crystal & symmetry & case & method & remark & result & expt. \\
\hline
C17H12F3NO2 & P-1 & - & r²SCAN+rVV10 & - & distance to the next valence band 0.07 eV & - \\
VBr2Cl & Cmcm & - & r²SCAN+U+rVV10 & - & distance to the next valence band of its spin 0.00 eV & - \\
bismuth oxyselenide & C2/c & N replacing O & r²SCAN+rVV10 with HSE06 band edges & further charges may be stable & emission width at 300 K (electron capture at charge 0) 0.39 eV & - \\
antimony selenide bromide & P3m1 & - & r²SCAN+D3(BJ) & - & computed band gap 1.1 eV & SbSeBr (Pnma): band gap 1.92 eV (single crystal, photoconductivity spectrum) \\